Simulation summary

According to anisotropic Eliashberg theory in r²SCAN, PaAs2 (P4/nmm) has an anisotropic Migdal–Eliashberg critical temperature T<sub>c</sub> calculated with r²SCAN of 0.7 K.
According to r²SCAN+rVV10, Ca2SnSe3 (Immm) has an electron DOS effective mass of 0.75 m0, an effective density of states in the conduction band at 300 K of 1.6e+19 cm^-3, an E<sub>CB2</sub> − E<sub>CB1</sub> of 0.58 eV, a valence-band hole effective mass of 0.31 m0, a m*<sub>DOS</sub>,h of 1.4 m0 and a VB effective density of states at 300 K of 4.4e+19 cm^-3.
According to r²SCAN+U, a (100)-oriented cubic Ba2 Fe1 O6 Ta1 surface (Fm-3m) (a half-occupied layer of Ba<sub>2</sub>O<sub>2</sub> termination above FeTaO<sub>4</sub>, from the bulk band edges) has a surface ionization potential of 4.1 eV.
According to r²SCAN+U, orthorhombic Fe2 Mg3 O7 (Cmc2<sub>1</sub>) has a zz component of the Fe electric-field-gradient tensor in its principal axis system of 3.11 ×10²¹ V/m² and an EFG asymmetry parameter η at the Fe site of 0.67.